We ran hybrid DFT (HSE06) on TiNi₄GeO₈ (space group F-43m) and found that its Young's modulus calculated with HSE06 is 218 GPa, its HSE06 shear modulus G is 83 GPa, its HSE06 bulk modulus is 200 GPa and its Z_ac is 41.91 MRayl.